DFT (r2SCAN) run on Ba2Cu2O5 (Pna21), at 600 K finished: a-axis lattice thermal conductivity of a single 100 nm grain = 1.2 W/(m K), lattice thermal conductivity along the b axis within a single 100 nm grain = 1.1 W/(m K), lattice contribution to the thermal conductivity along c within one grain of size 100 nm = 1.2 W/(m K)
DFT (r2SCAN) run on CuAlSnS4 (Imma) finished: average atomic basin volume of copper from Bader analysis = 14.4 Å³, average atomic basin volume of aluminum from Bader analysis = 4.8 Å³, average atomic basin volume of tin from Bader analysis = 14.3 Å³, average atomic basin volume of sulfur from Bader analysis = 24.8 Å³
hybrid DFT (HSE06) run on TlFeO3 (Pnma) finished: magnitude of the largest Fe magnetic moment within atomic spheres = 4.02 μB
DFT (LDA) run on Ba2N2H (C2/c) (remark: doubtful: it includes the strain energy of another functional's geometry) finished: formation energy = -0.85 eV/atom
DFT (r2SCAN) run on Mg6PdBi2 (P-62m) finished: elastic stiffness constant C11 = 67.4 GPa, elastic stiffness constant C12 = 27.8 GPa, elastic stiffness constant C13 = 49.6 GPa, elastic stiffness constant C33 = 42.6 GPa, elastic stiffness constant C44 = 16.2 GPa
r²SCAN+rVV10 run on SrGdCuTe2S (Cmcm) finished: EFG Vzz (Sr) = -0.65 ×10²¹ V/m², η of the EFG at Sr = 0.93, abs(CQ) for Sr = 4.81 MHz, highest NQR transition frequency for Sr = 0.743 MHz, EFG Vzz (Gd) = -3.71 ×10²¹ V/m², η of the EFG at Gd = 0.43
r²SCAN+rVV10 shifted to the HSE06 gap run on C6H8ClCuN2 (C2/c) finished: n∞ = 1.91, high-frequency relative permittivity = 3.67, refractive index at a wavelength of 589 nm = 2.11, optical anisotropy Δn in the long-wavelength limit = 0.419, birefringence at 589 nm = 0.716, direct absorption onset at α = 1 μm⁻¹ = 2.56 eV
DFT (r2SCAN) run on Ce2Pd4PtGa3 (P-4m2) (remark: doubtful: the cells may be in different spin or electronic states, so their differences needn't come from the stated change) finished: net magnetic moment μ = 0.16 μB per atom